GeSi4 (space group I-4m2) by DFT (PBEsol) => unit cell volume 409.9 Å³, number of atoms in the cell 20, volume per atom 20.50 Å³
α-GeTe (space group R3m) by DFT (PBE) => unit-cell volume (hexagonal axes) 168.7 Å³, number of formula units Z 3
NbBi6O12 (space group R-3) by DFT (PBEsol) => volume of the unit cell (hexagonal axes) 850.4 Å³, number of atoms in the cell 57
AgRaSF (space group P4/nmm) by DFT (PBEsol) => unit cell volume 171.3 Å³, number of atoms in the cell 8, volume per atom 21.41 Å³
GaYInScN4 (space group P2/m) by WC => conventional cell volume (8 atoms) 97.81 Å³
Ga3CuLa (space group I4mm) by DFT (r2SCAN) => cell volume 190.6 Å³, number of atoms in the cell 10
MnNi6BeTe (space group Amm2) by r2SCAN+rVV10 => unit cell volume (Z = 4) 455.8 Å³, volume per atom 12.66 Å³
Heusler SnTiPd2 (space group Fm-3m) by r2SCANh => cell volume V (16 atoms) 262.4 Å³, volume per atom 16.40 Å³
Sc4C2PI (space group P-6m2) by r2SCAN+rVV10 => unit cell volume (Z = 1) 138.9 Å³
Al8Mn4Li (space group I4/mmm) by DFT (r2SCAN) => unit cell volume 400.1 Å³, number of formula units Z 2, volume per atom 15.39 Å³
Be2ZnS3 (space group Imm2) by DFT (r2SCAN) => volume of the conventional unit cell 191.9 Å³, number of atoms in the cell 12, volume per atom 15.99 Å³
Ca4PSbO (space group I4mm) by DFT (LDA) => volume of the conventional unit cell (Z = 2) 314.3 Å³, volume per atom 22.45 Å³